Simulation summary

crystal	symmetry	case	method	calculated VBM–CBM gap [eV]
Fe1 Ga3	P4$_{2}$/mnm, No. 136	r2SCAN-optimized structure	HISS	1.08